Calculated properties

tetragonal VRh4Ga3 (P4/mmm, No. 123) by r²SCAN → energy above the convex hull 10 meV per atom, cohesive energy 5.03 eV per atom, DOS(EF) 0.35 per eV per atom, Sommerfeld constant without mass enhancement 6.56 mJ/(mol K²), D_calc 10.22 g/cc
monoclinic Y6RhPd2 (P2_1/c, No. 14) by r²SCAN → energy above the convex hull 55 meV per atom, cohesive energy 4.85 eV per atom, DOS(EF) 0.78 per eV per atom, Sommerfeld constant without mass enhancement 16.65 mJ/(mol K²), D_calc 5.81 g/cc